molybdenum ruthenium nitride (MoRuN2) in C2/c by MACE-MPA-0 (machine-learned potential) (remark: doubtful: the cells may differ in a second way, such as a distortion that only some of them made, so their differences needn't come from the stated change) => volume of the unit cell 309.8 Å³, number of atoms in the cell 32, volume per atom 9.681 Å³
LiCuZn2 intermetallic in Immm by PBEsol => volume of the unit cell 100.5 Å³, number of formula units Z 2
potassium sodium iridium fluoride (K2NaIrF6) in I4/m by r²SCAN => volume of the unit cell (Z = 2) 293.0 Å³, volume per atom 14.65 Å³
LiVC2O6 in R-3 by r²SCAN => volume of the unit cell (hexagonal axes) 275.4 Å³, number of formula units Z 3
Rb2HOBr in P21/m by PBEsol => volume of the unit cell (10 atoms) 255.6 Å³
KAuF6 in R-3m by PET-MAD-S 1.6 (machine-learned potential) => volume of the unit cell (hexagonal axes, 24 atoms) 361.4 Å³, volume per atom 15.06 Å³
indium aluminum nitride (InAlN2) in Pna21 by PET-OMAD-S (machine-learned potential) => volume of the unit cell 203.8 Å³, number of formula units Z 4
NaAg2Mg2Ga3S8 in P2 by HSE06 => volume of the unit cell 358.9 Å³, number of formula units Z 1
cubic Ag2O in Pn-3m by PBEsol => volume of the unit cell (6 atoms) 104.1 Å³, volume per atom 17.34 Å³
SnSiO4 in C2221 by PBEsol => volume of the unit cell 392.0 Å³, number of atoms in the cell 24, volume per atom 16.33 Å³
copper aluminum indium selenide (Cu3Al2InSe6) in C2 by HSE06+D3(BJ) => volume of the unit cell 493.2 Å³, number of formula units Z 2, volume per atom 20.55 Å³
AlB2-type ThNi2 by r²SCAN => volume of the unit cell (3 atoms) 54.33 Å³, volume per atom 18.11 Å³